First-principles data

With r²SCAN+rVV10, we obtain for the cesium thallium telluride CsTlTe2 (space group I4/mcm) a mean Cs Bader volume of 35.9 Å3, a mean Tl Bader volume of 28.5 Å3 and a mean Te Bader volume of 46.7 Å3.